Calculated properties

Cu2Ga2Te3S (C2)
functional: HSE06
total spin moment per formula unit: 0.00 μB

Tm2S3 (Pnma)
functional: r2SCAN
remark: 4f moments left out
total magnetic moment: 0.00 μB per formula unit

Ir2Mo3O12 (Pbcn)
functional: r²SCAN+U
magnetic moment: 0.00 μB/formula unit

Pr2NiIr3 (R-3m)
functional: r2SCAN
remark: 4f moments left out
net moment: 0.00 μB/formula unit

FeNbAs2Cl2 (P-6m2)
functional: PBE
magnetic moment: 0.24 μB per formula unit

CrCu4 (I4/m)
functional: r2SCAN
remark: another spin order may be lower
magnetic moment: 3.69 μB per formula unit

SrNi2In3 (P6/mmm)
functional: PBE
total magnetization per formula unit: 0.00 Bohr magnetons

Sm2BiO2 (I4/mmm)
functional: PBEsol+SOC
remark: other calculations of this phase find no net moment
magnetic moment: 10.25 μB per formula unit

W2Co3Si (P63/mmc)
functional: PBEsol
magnetic moment: 0.00 μB per formula unit

Mn2NiPt9 (P-3m1)
functional: WC
remark: another spin order may be lower
net moment: 9.38 μB/formula unit

Ti2O2N (P-3m1)
functional: r2SCAN
remark: the magnetic order is undecided
total magnetization: 0.67 μB per formula unit

Rb3Bi2Br9 (P1)
functional: r²SCAN+rVV10
magnetic moment per formula unit: 0.00 μB

Li12Cd6In (R-3)
functional: r2SCAN
net magnetic moment: 0.00 μB/formula unit

Na3BiPu2S6 (C2/m)
functional: r2SCAN
total spin moment: 0.00 μB per formula unit

Ba8Au3Zn (R-3m)
functional: r²SCAN+rVV10
magnetic moment: 0.60 μB/formula unit

Co2NiB2 (C2/m)
functional: r2SCAN
total magnetic moment: 0.00 μB/formula unit